Calculated properties

ordered Cs₀.₅K₀.₅TaO₃ (space group C2/m, No. 12) by r2SCAN => heat of formation -2.86 eV/atom
ZrCl₃ (space group P6₃/mcm, No. 193) by PBE => heat of formation -1.82 eV/atom [experiment: ZrCl3 (phase not stated): formation enthalpy -719.6 kJ/mol]
ordered TcAlGe₀.₅Si₀.₅ (space group P4mm, No. 99) by r2SCAN => heat of formation -0.54 eV/atom
CoPt₂Se₄ (space group C2/m, No. 12) by r2SCAN => heat of formation -0.24 eV/atom